DFT results

Compound & Symmetry & Functional & Remark & Result \\
\hline
KNaRuOsO6 & R-3 & HSE06 & - & computed E$_{gap}$ 1.1 eV \\
Rb$_{3}$Ce$_{3}$PaTe$_{8}$ & #166 & r²SCAN+rVV10 & - & formation enthalpy -1.5 eV atom⁻¹ \\
NaPbAcCl6 & P42nm & r²SCAN+rVV10 & - & nearest-neighbour Na–Cl distance 2.79 angstrom; nearest-neighbour Pb–Cl distance 2.86 angstrom; nearest-neighbour Ac–Cl distance 2.88 angstrom \\
GaVF4 & C2/c & r²SCAN + spin-orbit coupling & - & V orbital moment for magnetization along the b axis -0.031 μB \\
ErPt3 on GaSb(001) & - & r²SCAN & - & interface energy 0.34 J/m2 \\
pentamolybdenum trisilicide (110) on top of titanium dioxide (100) (P4$_{2}$/mnm) & - & r²SCAN+rVV10 & - & shortest interatomic distance across the interface 1.98 angstrom; interface dipole potential step ΔV -0.93 eV \\
Sr$_{2}$MnTaO$_{6}$ & #12 & r²SCAN+U & - & T$_{N}$ 47 K; MFA critical temperature T$_{c}$ 87 K; Curie–Weiss θ 35 K; spin-wave bandwidth 21 meV; maximum magnon velocity 5.1 km/s \\
Cs$_{2}$PrNdS$_{4}$ & #10 & r²SCAN+rVV10 shifted to the HSE06 gap & - & refractive index at 589 nm normal to the ab plane 2.22; refractive index n along [010] at λ = 589 nm 2.33; refractive index n$_{a}$ at 589 nm 2.33 \\
TaNiGe & #62 & r²SCAN & - & interband ε$_{2}$ at 0.5 eV 58; interband ε$_{2}$ at 0.75 eV 41; interband ε$_{2}$ at 1 eV 22; interband ε$_{2}$ at 1.25 eV 19; interband ε$_{2}$ at 1.5 eV 19; interband ε$_{2}$ at 2 eV 22 \\
akdalaite (Al$_{5}$O$_{7}$(OH)) & - & r²SCAN & - & formation enthalpy -3.1 eV atom⁻¹ \\
Y$_{3}$B & #139 & r²SCAN & - & ρ$_{calc}$ 4.25 g/cc; formation energy with respect to competing phases 228 meV per atom; cohesive energy per atom 4.65 eV atom⁻¹; total DOS at the Fermi energy 0.69 per eV per atom \\
Ca$_{4}$Ag$_{2}$In & #194 & r²SCAN & - & Bader partial charge averaged over Ca sites 1.29 e; Bader partial charge averaged over Ag sites -1.43 e; Bader partial charge averaged over In sites -2.31 e \\
amorphous SiO$_{2}$/HfO$_{2}$ with a mixed-oxide dipole layer (75% C, 25% Ge) & - & r²SCAN & a learned potential made the glass & ΔV$_{T}$ -0.418 V; additional thickness 3.61 angstrom; energy per cation relative to the crystalline oxide 0.026 eV \\
TbCoSi3 & I4mm & r²SCAN & - & atomic volume 15 Å3/atom \\
Cu4Au2Ga & Cmmm & r²SCAN & - & interband ε$_{2}$ at 0.5 eV 87; interband ε$_{2}$ at 0.75 eV 55; interband ε$_{2}$ at 1 eV 48; interband ε$_{2}$ at 1.25 eV 32; interband ε$_{2}$ at 1.5 eV 19; interband ε$_{2}$ at 2 eV 12 \\
Mg$_{2}$ZnP$_{2}$ & #156 & r²SCAN & - & ρ$_{calc}$ 3.19 g/cc; formation energy with respect to competing phases 15 meV per atom; cohesive energy per atom 2.97 eV atom⁻¹ \\